Computed values

Crystal	Symmetry	Theory	Remark	Result
rutile GeO₂	-	rigid-ion Morse (force field)	-	unit cell volume 56.42 Å³; number of formula units Z 2
O	I4/mmm	optB88-vdW	-	unit cell volume 43.02 Å³; number of atoms in the cell 4
Cu2SiTe3	Cm	r²SCAN	-	unit cell volume 312.3 Å³; number of atoms in the cell 12
hexagonal Co₄MgGe	P6̄m2, #187	PW91	-	unit cell volume 72.62 Å³; number of atoms in the cell 6; volume per atom 12.10 Å³
rock-salt PbSe	Fm-3m	SevenNet-l3i5 (machine-learned potential)	-	unit cell volume 240.7 Å³; number of atoms in the cell 8
monoclinic FrLi₃I₄	Pm, #6	r2SCAN+rVV10	-	unit cell volume 581.8 Å³; number of atoms in the cell 16; volume per atom 36.36 Å³
SnGeSeTe	P4mm	PBEsol	-	unit cell volume 107.8 Å³; number of formula units Z 1
cubic Ir₃Ge₇	Im3̄m, #229	r²SCAN	-	unit cell volume (40 atoms) 659.6 Å³; volume per atom 16.49 Å³
Li2YSbSe4	P2/m	PET-OMAD-S (machine-learned potential)	-	unit cell volume 178.8 Å³; number of atoms in the cell 8
rhombohedral Cd₂GeTe₂Se	R3m, #160	r2SCAN+rVV10	-	unit cell volume (hexagonal axes, Z = 3) 539.5 Å³
cubic Ir₃Zn	Pm3̄m, #221	r²SCAN	-	unit cell volume (4 atoms) 56.40 Å³
monoclinic Rb₂ThAu₂Te₄	C2/m, #12	MACE-MPA-0+D3(BJ) (machine-learned potential)	-	unit cell volume 615.4 Å³; number of atoms in the cell 18; volume per atom 34.19 Å³
dhcp Co	-	MACE-MPA-0 (machine-learned potential)	-	unit cell volume (4 atoms) 43.55 Å³; volume per atom 10.89 Å³
orthorhombic CsAsS₃	Immm, #71	MS1	-	unit cell volume (Z = 4) 702.5 Å³
monoclinic Ca₄Fe₉O₁₇	C2, #5	r2SCAN+rVV10	-	unit cell volume 691.2 Å³; number of atoms in the cell 60; volume per atom 11.52 Å³
Sc8TeSe3	Amm2	PET-OMat-S (machine-learned potential)	-	unit cell volume (24 atoms) 492.4 Å³
BeLi2GeSe4	Ama2	MACE-MPA-0 (machine-learned potential)	doubtful: it relaxed to a cell whose proportions differ from the given one's by over 8%	unit cell volume (Z = 4) 757.6 Å³
PbPtSnO6	P42nm	r2SCAN+rVV10	-	unit cell volume (Z = 2) 220.0 Å³
orthorhombic Ca₂MgO₃	Immm, #71	HSE06	-	unit cell volume 148.2 Å³; number of formula units Z 2
orthorhombic Pd₃Cu₃Sn₂	Pmmm, #47	r²SCAN	-	unit cell volume (Z = 1) 120.3 Å³; volume per atom 15.04 Å³
trigonal RbLiMg₂Te₃	P3m1, #156	r2SCAN+rVV10	-	unit cell volume (7 atoms) 230.4 Å³
orthorhombic AcPt	Pnma, #62	PBE	-	unit cell volume (8 atoms) 224.6 Å³
TmBi2O4Cl	P4/mmm	SevenNet-l3i5 (machine-learned potential)	-	unit cell volume 135.5 Å³; number of formula units Z 1
trigonal Fe₃Pd	P3̄m1, #164	PBEsol	-	unit cell volume (Z = 4) 198.9 Å³
tetragonal Zn₂InPO₂	I4/mmm, #139	MACE-MPA-0 (machine-learned potential)	-	unit cell volume (Z = 2) 179.9 Å³
orthorhombic MgNi₂AsP	Fmm2, #42	PET-OMat-S (machine-learned potential)	-	unit cell volume (20 atoms) 291.6 Å³
cubic LiTaOsPb	F4̄3m, #216	PBEsol	-	unit cell volume 258.7 Å³; number of atoms in the cell 16; volume per atom 16.17 Å³
Mg2Pd	P6222	EAM (force field)	doubtful: it relaxed to a cell whose proportions differ from the given one's by over 8%	unit cell volume (18 atoms) 368.2 Å³
tetragonal RuCo₂TiSi₈	P4/mmm, #123	PBEsol	-	unit cell volume 166.6 Å³; number of formula units Z 1
Au5GaSn	P4/mmm	r²SCAN	-	unit cell volume (Z = 1) 133.4 Å³; volume per atom 19.06 Å³
orthorhombic Zn₃HgS₃Se	Amm2, #38	PET-OMAD-S (machine-learned potential)	-	unit cell volume 342.4 Å³; number of formula units Z 2
monoclinic InAl₄N₅	P2₁, #4	r2SCAN+rVV10	-	unit cell volume 224.4 Å³; number of atoms in the cell 20; volume per atom 11.22 Å³